First-principles data

Sr5Pt2Ag in #140 | r²SCAN | partial DOS of Sr 4d states at EF per eV and Sr atom 0.58 | partial DOS of Pt 5d states at EF per eV and Pt atom 0.13 | partial DOS of Ag 4d states at EF per eV and Ag atom 0.026
HgZn2SeS2 in #36 | G₀W₀@r2SCAN (with r2SCAN's spin-orbit coupling added) | computed spin-orbit-corrected G0W0 minimum direct gap 2.05 eV | computed G0W0+SOC direct–fundamental gap difference 0.00 eV